DFT results

[r²SCAN] Sc3CoAl3Ge2 (P-62m): field gradient Vzz (Ge) = -6.35 ×10²¹ V/m², field gradient's asymmetry (Ge) = 0.00, quadrupole coupling size (Ge) = 30.1 MHz, highest NQR line (Ge) = 5.02 MHz